Computed values

yttrium chromium sulfide YCr₆S₈ in R-3 by DFT (r2SCAN) → bulk elastic modulus 69 GPa
silver aluminum tin sulfide AgAlSnS₄ in Imma by hybrid DFT (HSE06) → calculated E_g 1.41 eV